Formula & Space group & Functional & Result \\
\hline
Li2In2SiGe3O12 & P1, No. 1 & GGA-PBE & unit-cell volume 247.9 Å³; number of atoms in the cell 20 \\
NiFeS2 & Pccm, No. 49 & r2SCAN+rVV10 & cell volume 134.4 Å³; number of atoms in the cell 8; volume per atom 16.80 Å³ \\
MnPtCo2Ni4 & Pmm2, No. 25 & PET-OMat-S (machine-learned potential) & volume of the conventional unit cell 93.52 Å³; number of formula units Z 1 \\
KCuSiC & P4mm & HSE06 & unit cell volume 116.8 Å³; number of atoms in the cell 4 \\
Rb2AuH5 & I4mm, No. 107 & WC & unit cell volume (16 atoms) 305.2 Å³ \\
SnGeSSe & P2/m, No. 10 & MACE-MPA-0 (machine-learned potential) & volume of the conventional unit cell 190.9 Å³; number of formula units Z 2 \\
LaInN2 & I-42d, No. 122 & r²SCAN & volume of the unit cell (16 atoms) 296.2 Å³ \\
RhCuCd2Sb2 & I-42d & r2SCAN+rVV10 & unit cell volume 494.4 Å³; number of formula units Z 4; volume per atom 20.60 Å³ \\
VNbO4 & I-4m2, No. 119 & GGA-PBE & unit-cell volume (Z = 2) 148.5 Å³ \\
ThCr2Si2-type BaPd2As2 & I4/mmm & SevenNet-l3i5 (machine-learned potential) & unit cell volume (10 atoms) 219.4 Å³ \\
NdPdCoGe2 & P4/nmm, No. 129 & GGA-PBE & unit cell volume 180.6 Å³; number of atoms in the cell 10 \\
BN & Fm-3m & CHGNet 0.3.0 (machine-learned potential) & conventional cell volume 44.62 Å³; number of atoms in the cell 8 \\